First-principles data

[r2SCAN meta-GGA] Hf4SnC2Te in P-6m2: L* = 73, a* coordinate in CIELAB color space = 2, b* coordinate in CIELAB colour space = 3, chroma C* = 4
[r2SCAN+rVV10] Sb in Pmma: L* = 94, a* coordinate in CIELAB color space = 0.00, b* coordinate in CIELAB colour space = -1, chroma C* = 1